Computed values

formula  space group  functional  result
AuY5Se4  I4/m  r²SCAN  field gradient Vzz (Se) -2.66 ×10²¹ V/m²; field gradient's asymmetry (Se) 0.62
CuPt2Ca8  Cm  r²SCAN  field gradient Vzz (Cu) 1.81 ×10²¹ V/m²; field gradient's asymmetry (Cu) 0.88; quadrupole coupling size (Cu) 9.64 MHz; highest NQR line (Cu) 5.41 MHz